| compound | case | theory | molecular-field Néel point (HSE06 fit to ordered spin states) [K] | paramagnetic Curie temperature θp by energy-mapping analysis with HSE06 [K] |
|---|---|---|---|---|
| pyrochlore cadmium osmate | transition: Néel | HSE06 fit to orders | 292 | -863 |